## Ca₄Pd₃Ge (space group Pmm2, #25)
r²SCAN results
energy above the hull (EAH): 55 meV atom⁻¹
cohesive energy: 3.74 eV per atom
density of states at the Fermi level: 0.44 per eV per atom
Sommerfeld constant without mass enhancement: 8.24 mJ/(mol K²)
mass density: 4.76 g/cm3

## manganese aluminium boride MAB phase (Mn2AlB2), +2.4% biaxial strain in the (001) plane, other dimensions held
PBEsol+DMFT results
coefficient of the T-linear term in the electronic heat capacity: 21.115 mJ/(mol K²)

## AuSn₄ with 2/4 substitution of Au atoms by Fe and 8/16 substitution of Sn atoms by Bi
r²SCAN results
remark: it fails the test of stability
ΔV/V on formation from the elements: -7.25 %
formation energy relative to the pure elements: 0.1000 eV/atom
energy above competing phases: 0.1514 eV/atom

## A15 Nb3Pt (space group Pm-3n)
PBEsol+DMFT results
coefficient of the T-linear term in the electronic heat capacity: 17.204 mJ/(mol K²)